First-principles data

## RhPd5 (P4/mmm, no. 123)
r2SCAN results
lattice constant a: 2.754 Å
lattice constant c: 11.64 Å
density: 11.94 g/cm³
mean distance to the nearest neighbour: 2.727 Å
shortest distance from Pd to its first shell of neighbours: 2.699 Å
longest distance from Pd to its first shell of neighbours: 2.781 Å

## FeRuRhGe (F-43m, no. 216)
r2SCAN results
reflectance (450 nm): 59 %
reflectance (550 nm): 52 %
reflectance (633 nm): 55 %
reflectance (650 nm): 54 %

## CuIrBr6 (C2/m, no. 12), in the unit cell of CuIrCl6
PBEsol+DMFT results
theoretical band gap: 0.00 eV

## TaMo7 (P4/mmm, no. 123), uniaxially strained by -2.4% along [110], zero transverse strain
SevenNet-0 (machine-learned potential) results
energy relative to the unstrained cell: 9.057 meV/atom
uniaxial stress, positive in tension: -7.709 GPa

## Y2Pt4Zn3Ga (P-4m2, no. 115)
r2SCAN results
bulk modulus: 135 GPa

## PrAlH6 (R-3m, no. 166)
r2SCAN results
mean Bader charge (Pr): 1.96 e
mean Bader charge (Al): 2.36 e
mean Bader charge (H): -0.72 e

## orthorhombic Cu2GeTe3(101) on top of cubic HfO2(111)
r²SCAN+rVV10 with HSE06 band edges results
remark: this method failed a lab check: a barrier's change between two metals on one substrate
electron barrier: 1.95 eV
hole barrier: 3.48 eV

## PdSnTe4 (P2/m, no. 10)
r²SCAN+rVV10 results
shear modulus: 21.5 GPa
Young's modulus: 57.1 GPa
Poisson ratio: 0.33
density: 7.44 g/cm³
hydrostatic bulk modulus: 52.7 GPa
universal anisotropy index: 2.0